Calculated properties

| Formula | Space group | System | Functional | Remark | Result |
|---|---|---|---|---|---|
| NiGe₂ | Pnnm | - | DFT (r2SCAN) | - | energy above the convex hull 109 meV per atom; E_coh 4.20 eV/atom; N(E_F) 0.35 per eV per atom; band-structure Sommerfeld coefficient γ_band 2.43 mJ/(mol K²); mass density 7.37 g/cm³ |
| Ta₂WCN₂ | Amm2 | - | a learned potential, harmonic, at constant volume, without any electrons' part, on a structure that the potential relaxed and DFT didn't | - | MLIP harmonic C_V(298 K) 104.4 J/(mol K) |
| amorphous Ti60Zr40 | - | - | DFT (r2SCAN) | a learned potential made the glass; some cells are partly ordered | phonon contribution to the entropy at room temperature 4.16 k_B per atom; ZPE 30.1 meV per atom |
| α-RuI₃ | R3̄ | - | PBEsol+DMFT | - | γ_el 22.288 mJ/(mol K²) |
| HfSnO4 | Cmmm | - | DFT (PBEsol) | - | min. optical phonon freq. at Γ (imag. as negative) 119.2 cm^-1; average linear CTE at room temperature 2.751 ×10⁻⁶ K⁻¹; overall Grueneisen parameter (T = 300 K) 0.659; Cp (300 K) 114.60 J/(mol K); entropy at 298.15 K 116.82 J/(mol K) |
| BiScS₃ | R3m | - | r2SCAN+rVV10, harmonic | - | high-to-low edge ratio of the lowest-lying vibrational band gap at the r2SCAN level (1 if no gap opens) 1.04; zero-point energy (ZPE) calculated with r2SCAN 34.9 meV per atom; phonon entropy at 298 K calculated with r2SCAN 160.5 J/(mol K) |
| Lu₂ZrRh | P4/mmm | - | PBEsol+DMFT | - | γ_el 10.096 mJ/(mol K²) |
| MnPd₆Au₁₂ | R3̄ | - | DFT (r2SCAN) | - | energy above the convex hull 60 meV per atom; E_coh 3.73 eV/atom; N(E_F) 0.27 per eV per atom; band-structure Sommerfeld coefficient γ_band 12.0 mJ/(mol K²); mass density 15.72 g/cm³; SOC-corrected formation energy -0.103 eV/atom |
| CuCd₂InS₄ | I4̄2m | - | r2SCAN+rVV10, harmonic, at constant volume | - | molar heat capacity at constant volume at 298 K (harmonic, r²SCAN) 183.2 J/(mol K) |
| B2 NiAl | Pm3̄m | under +4.5% shear between [001] and [110] | PBEsol+DMFT | - | γ_el 1.998 mJ/(mol K²) |
| LaCoSn3 | I4mm | - | DFT (r2SCAN) | - | energy above the convex hull 16 meV per atom; E_coh 4.12 eV/atom; N(E_F) 0.40 per eV per atom; band-structure Sommerfeld coefficient γ_band 4.75 mJ/(mol K²); mass density 7.75 g/cm³; SOC-corrected formation energy -0.434 eV/atom |
| Sc₄Bi₃Se | P4/mmm | element: Se | r2SCAN+rVV10, harmonic | - | high-to-low edge ratio of the lowest-lying vibrational band gap at the r2SCAN level (1 if no gap opens) 1.09; zero-point energy (ZPE) calculated with r2SCAN 25.0 meV per atom; phonon entropy at 298 K calculated with r2SCAN 315.2 J/(mol K); selenium phonon band centre ω_av (r2SCAN) 125 cm^-1; mean force constant of Se (r2SCAN) 80 N/m; 1D u_rms(Se) at 0 K (r2SCAN) 0.0439 Å |